Task: estimate the r²SCAN with HSE06 band edges result for interstitial V in brannerite-type MgV2O6 in C2/m.
Answer: no. of unpaired e⁻ (charge +5) 0.00, no. of unpaired e⁻ (charge +4) 1, no. of unpaired e⁻ (charge +3) 0.00, no. of unpaired e⁻ (charge +2) 3, no. of unpaired e⁻ (charge +1) 0.00 and no. of unpaired e⁻ (charge 0) 1

Task: estimate the r²SCAN with HSE06 band edges result for N-site C (C_N) in BaSiN2 in #64 (Wyckoff 8e, x = 0.25, y = 0.4, z = 0.25).
Answer: no. of unpaired e⁻ (charge +1) 2, no. of unpaired e⁻ (charge 0) 1 and no. of unpaired e⁻ (charge -1) 0.00

Q: What does r²SCAN with HSE06 band edges give for B on Si's site in CaSi(BO3)2 in R-3 (remark: further charges may be stable)?
A: The no. of unpaired e⁻ (charge +3) is 0.00, the no. of unpaired e⁻ (charge +2) is 1, the no. of unpaired e⁻ (charge +1) is 0.00 and the no. of unpaired e⁻ (charge -1) is 0.00.

Task: estimate the r²SCAN with HSE06 band edges result for Sn-site N (N_Sn) in half-Heusler hafnium nickel tin in #216 (remark: further charges may be stable).
Answer: no. of unpaired e⁻ (charge +1) 0.00, no. of unpaired e⁻ (charge 0) 1 and no. of unpaired e⁻ (charge -1) 0.00